Computed values

## tetragonal CuIn2PSe2 (I-4m2, #119)
r²SCAN results
volume of the unit cell: 299.8 Å³
number of atoms in the cell: 12

## tetragonal PbC3 (P-4m2, #115)
SCAN results
volume of the unit cell: 48.19 Å³
number of atoms in the cell: 4